N₄NbSc₂Zr (P2/m) by r2SCAN → volume 11.3 Å³ per atom